First-principles data

[r²SCAN] InPdY (P-62m, no. 189): room-temperature resistivity = 51 uOhm cm